Simulation summary

Calculations on rock salt AgCl in Fm$\bar{3}$m, #225 with PBEsol yield a volume of the unit cell of 161.4 Å³ and a number of atoms in the cell of 8.

Calculations on GeTa in F$\bar{4}$3m, #216 with r2SCAN yield a volume of the unit cell of 197.2 Å³ and a number of atoms in the cell of 8.

With r2SCAN, we obtain for Mg2SnSiN4 in I-42m a cell volume of 192.9 Å³, a number of atoms in the cell of 16 and a volume per atom of 12.05 Å³.

Calculations on Sc4N2SbTe in P-6m2 with PBEsol yield a unit cell volume (8 atoms) of 132.1 Å³.

With HSE06+D3, we obtain for InNaTe$_2$ in I$\bar{4}$2d, #122 a unit cell volume of 556.5 Å³, a number of atoms in the cell of 16 and a volume per atom of 34.78 Å³.

With r2SCAN+D3(BJ)-ATM, we obtain for O$_8$V$_2$Zn$_3$ in R$\bar{3}$m, #166 a volume of the conventional unit cell (hexagonal axes, Z = 3) of 426.8 Å³ and a volume per atom of 10.94 Å³.

With PBEsol, we obtain for Ge$_2$Sn in P6/mmm, #191 a unit cell volume (3 atoms) of 62.99 Å³.

With PBE, we obtain for Pd$_{10}$Tl$_9$V$_3$ in C2/m, #12 a unit cell volume of 845.2 Å³ and a number of formula units Z of 2.

With HSE06, we obtain for CFe$_2$Ga$_2$Y in P4/mmm, #123 a unit cell volume (6 atoms) of 80.00 Å³.

With BEEF-vdW, we obtain for brannerite-type MgO$_6$V$_2$ (remark: it relaxed far from the starting structure) a volume of the unit cell of 257.0 Å³, a number of formula units Z of 2 and a volume per atom of 14.28 Å³.

Calculations on HfNZr in P3m1, #156 with HSE06 yield a conventional cell volume of 47.76 Å³ and a number of formula units Z of 1.

Calculations on Pt with HSE06 yield a cell volume V (4 atoms) of 60.49 Å³ and a volume per atom of 15.12 Å³.

Calculations on Sr2IrAuC in P4/mmm with PBEsol yield a unit cell volume of 111.8 Å³ and a number of atoms in the cell of 5.

Calculations on B11 AuTi with TM yield a volume of the unit cell (4 atoms) of 66.40 Å³ and a volume per atom of 16.60 Å³.

Calculations on Zr4Ge2CN in P-3m1 with LDA yield a volume of the unit cell of 123.6 Å³ and a number of formula units Z of 1.

Calculations on HfPt8 in I4/mmm with r2SCAN yield a conventional cell volume (18 atoms) of 281.6 Å³ and a volume per atom of 15.64 Å³.